{"formula": "Ba4IrO7", "sg": "P-1", "xc": "r2SCAN meta-GGA", "ΔE vs. competing phases [meV/atom]": 1}
{"formula": "monoclinic gallium(III) oxide", "case": "H_i-Ge_Ga pair", "xc": "HSE06 hybrid DFT", "complex binding energy (Fermi level at the host's own trapped hole's level, isolated defects minus complex) [eV]": -0.36, "complex binding energy (E_F at midgap, isolated defects minus complex) [eV]": -0.36, "complex binding energy (E_F at the CBM, isolated defects minus complex) [eV]": 0.49, "complex binding energy (neutral defects, isolated defects minus complex) [eV]": 0.49}
{"formula": "ordered In0.5Al0.5P0.75As0.25", "sg": "R3m", "case": "+2% uniaxial strain along [0001], other dimensions held", "xc": "r2SCAN meta-GGA", "lowest optical-branch frequency at the BZ center (negative for an imaginary mode) [cm⁻¹]": 45.43}
{"formula": "YAgTe2", "sg": "R3m", "case": "temperature: 900, bands: hse06, carriers: holes, doping: 19", "xc": "AMSET without the carriers' screening of phonons (r2SCAN's bands fitted to HSE06's, with spin-orbit coupling)", "thermoelectric power from AMSET for 10¹⁹ holes/cm³ at 900 K [uV/K]": 332, "peak thermoelectric power factor (PF) for holes calculated with AMSET at 900 K [μW/(cm K²)]": 10.0, "maximum p-type power factor along the best axis at 900 K from AMSET [μW/(cm K²)]": 11.6, "p-type power factor anisotropy at 900 K (AMSET, best-axis peak over worst-axis value at the same doping)": 1.2, "figure of merit zT at 900 K and optimal hole doping, using an assumed value of κ_l": 0.46}